Calculated properties

When ordered PtIn0.5Al0.5 (P6_3/mmc, #194) is calculated with r2SCAN, the E_hull is 75 meV per atom, the E_coh is 5.13 eV atom⁻¹, the electronic density of states at the Fermi level N(E_F) is 0.26 per eV per atom, the γ_bare is 1.20 mJ/(mol K²), the volumetric mass density is 12.87 g/cm³ and the DFT+SOC formation energy is -0.760 eV atom⁻¹.
We ran r2SCAN on TiPd5Al4 (P4/mmm, #123) and found that its E_hull is 36 meV per atom, its E_coh is 4.78 eV atom⁻¹, its electronic density of states at the Fermi level N(E_F) is 0.45 per eV per atom, its γ_bare is 10.5 mJ/(mol K²) and its volumetric mass density is 7.88 g/cm³.